Computed values

Calculations on BaSrH2I2 [P4mm] with r2SCAN yield a volume of the unit cell (6 atoms) of 166.6 Å³.